Computed values

- hexagonal cadmium selenide (0001)A covered by Ti2GaN(0001): r2SCAN+rVV10 shortest film–substrate distance 2.47 Å, interface dipole 0.59 eV
- Fddd TiSi2(111) on R-3m TlBiTe2(10-14): r2SCAN+rVV10 shortest film–substrate distance 2.68 Å, interface dipole 0.45 eV
- Ag2SiS3(001) covered by titanium aluminide (101): r2SCAN+rVV10 shortest film–substrate distance 2.29 Å, interface dipole 0.193 eV
- magnesium ditelluride (100) covered by tantalum diboride (10-12): r2SCAN+rVV10 shortest film–substrate distance 2.53 Å, interface dipole -0.43 eV
- potassium iodide (100) covered by Cu3VS4(100): r2SCAN+rVV10 shortest film–substrate distance 2.47 Å
- molybdenum diselenide (0001) covered by Ta2AlC(0001): r2SCAN+rVV10 shortest film–substrate distance 2.63 Å, interface dipole 0.689 eV
- Ga2AsP(100) [zincblende (110)] covered by ytterbium disilicide (10-11): r2SCAN+rVV10 shortest film–substrate distance 2.56 Å, interface dipole -0.817 eV
- P63/mmc AuSn(10-11) on I-42d CuAlSe2(110): r2SCAN+rVV10 shortest film–substrate distance 2.46 Å, interface dipole -0.32 eV
- Pnma PtSi(100) on P63mc AlN(10-10): r2SCAN+rVV10 shortest film–substrate distance 1.76 Å, interface dipole 0.81 eV